First-principles data

Formula	Symmetry	System	Theory	Remark	Result	experiment
LaMg2VN4	#31	-	DFT (r2SCAN)	-	maximum thickness-shear-mode (TSM) coupling coefficient k² 9.5 %; largest effective e31 of a substrate-clamped film 1.04 C/m2; energy-harvesting figure of merit FOM_max 8.9 GPa	-
NiCu3	#62	-	DFT (r2SCAN)	-	principal EFG component Vzz at the Ni site -1.37 ×10²¹ V/m²; EFG asymmetry parameter η at the Ni site 0.80; unsigned quadrupole coupling constant (QCC) of Ni 5.38 MHz; highest Ni NQR frequency 2.96 MHz	-
SrAlSi5O2N7	P1	electrons	HSE06 + spin-orbit coupling	-	thermoelectric power at 600 K and a carrier density of 1e+18 cm⁻³ -485 μV K⁻¹; thermoelectric power at 600 K and a carrier density of 1e+19 cm⁻³ -290 μV K⁻¹; thermoelectric power at 600 K and a carrier density of 1e+20 cm⁻³ -118 μV K⁻¹	-
KTl2OsBr8	#10	-	r2SCAN+rVV10	-	V/N 32.7 Å3/atom	-
RuCu2Ti	#216	-	PET-OMat-S (machine-learned potential)	-	minimum optical phonon frequency ω_min at the Γ point (imaginary modes negative) 149.2 cm⁻¹	-
L12 TiAl3	-	-	DFT (r2SCAN)	-	room-temperature resistivity 11.0 μΩ-cm	TiAl3 (phase not stated): resistivity = 16.5 μΩ cm (fused sample)
TiFe3Co4	Pmmm	-	DFT (r2SCAN)	-	shortest Fe–Co bond length 2.45 Å; shortest Ti–Co bond length 2.49 Å	-
TaPt	#63	-	hybrid DFT (HSE06)	without LO-TO splitting	highest-frequency Γ mode without LO–TO splitting 190 cm⁻¹	-